TiNb₂AlC₂ (space group P3m1, no. 156)
functional: PBEsol
cell volume (12 atoms): 155.2 Å³

A15 Mo₃Ge
functional: SCAN
cell volume (8 atoms): 119.5 Å³

CaRuP (space group P4/nmm, no. 129)
functional: optB88-vdW
cell volume: 112.2 Å³
number of formula units Z: 2

Gd₂MnAl₃ (space group R3̄m, no. 166)
functional: r2SCAN
cell volume (hexagonal axes, 18 atoms): 367.9 Å³
volume per atom: 20.44 Å³

ordered In₀.₂Al₀.₈Sb₀.₂As₀.₈ (space group Imm2, no. 44)
functional: r2SCAN
cell volume (20 atoms): 503.4 Å³

ZrTi₂O₆ (space group C2/m, no. 12)
functional: r2SCAN
cell volume: 207.7 Å³
number of formula units Z: 2
volume per atom: 11.54 Å³

ScIrPtSn (space group I4̄m2, no. 119)
functional: LDA
cell volume (Z = 2): 130.6 Å³
volume per atom: 16.33 Å³

BaTeI (space group C2/m, no. 12)
functional: r2SCAN
cell volume: 1924 Å³
number of formula units Z: 16

Y4AgGa3 (space group P-1)
functional: r2SCAN
cell volume (48 atoms): 1157 Å³

RbCdAs (space group P4/nmm, no. 129)
functional: SevenNet-0 (machine-learned potential)
cell volume: 188.5 Å³
number of atoms in the cell: 6

Pd3CoPtNi5 (space group Pm)
functional: EAM (force field)
cell volume: 125.4 Å³
number of atoms in the cell: 10
volume per atom: 12.54 Å³

Hf₂ZnN (space group R3̄m, no. 166)
functional: r2SCAN
cell volume (hexagonal axes): 184.5 Å³
number of atoms in the cell: 12